| compound | method | remark | result |
|---|---|---|---|
| molybdenum (110) (Im-3m) deposited on SiGe (110) (F-43m) | r²SCAN+rVV10 | this method failed a lab check: work of separation | work of separation 3.73 J/m² |
| molybdenum disulfide (0001) (P63/mmc) deposited on indium disilicate (110) (C2/m) | r²SCAN+rVV10 | - | work of separation 0.344 J/m²; shortest distance across 2.81 Å; interface dipole -0.292 eV |